Calculated properties

## KSbSeS in P1, No. 1
r2SCAN+rVV10 results
energy above competing phases: 11 meV/atom

## Na₅Co₇F₂₄ in P1̄, No. 2
r2SCAN+U results
energy above competing phases: 20 meV/atom

## MnH3P2O8 in P-1
r2SCAN+U+rVV10 results
energy above competing phases: 61 meV/atom

## Na₅Ag₂Cl₇ in I4/mmm, No. 139
r2SCAN+rVV10 results
energy above competing phases: 3 meV/atom

## Ac₄Te₅S in P2₁/m, No. 11
r2SCAN+rVV10 results
energy above competing phases: 56 meV/atom

## CaCO₃-IIIb
DFT-r2SCAN results
energy above competing phases: 6 meV/atom

## Li₂Mg₂HgCd₅ in R3̄m, No. 166
DFT-r2SCAN results
energy above competing phases: 22 meV/atom

## Hg₃AlCl₄ in P1̄, No. 2
r2SCAN+D4 results
energy above competing phases: 5 meV/atom